Formula & Theory & Remark & Phonon contribution to the entropy at 300 K [k_B per atom] & Energy of zero-point motion [meV per atom] \\
\hline
amorphous Ge$_{31}$S$_{50}$Se$_{19}$ & r2SCAN+rVV10 & a learned potential made the glass & 3.94 & 39.5 \\
amorphous Si57Ba33Al10 oxynitride with 16% N & r2SCAN+rVV10 & a learned potential made the glass & 2.24 & 87.2 \\
Co$_{64}$Fe$_{26}$B$_{10}$ glass & r²SCAN & a learned potential made the glass; some cells are partly ordered & 3.34 & 42.1 \\
amorphous B$_{51}$C$_{49}$ (mass density 1.772 g cm⁻³) & r2SCAN+rVV10 & a learned potential made the glass & 0.929 & 134 \\